{"formula": "Ga₂Te₅", "sg": "I4/m", "case": "300 K", "xc": "r2SCAN+rVV10", "cutoff frequency for 50% of the phonon heat transport [1/cm]": 31, "cutoff frequency for 90% of the phonon heat transport [1/cm]": 76}
{"formula": "LaO₃PdRb", "sg": "C2/m", "xc": "r2SCAN meta-GGA", "E_form [eV per atom]": -2.16}